Calculated properties

* triclinic Pt3Se6S2 in P1: MACE-MPA-0 (machine-learned potential) bulk elastic modulus 59 GPa
* cubic zirconium dodecaboride (ZrB12) in Fm-3m: r2SCAN meta-GGA orientation-averaged Young's modulus 499 GPa